First-principles data

cubic RbPbRhF6 in F-43m was studied in LDA, where its conventional cell volume (36 atoms) equals 492.6 Å³ and its volume per atom equals 13.68 Å³.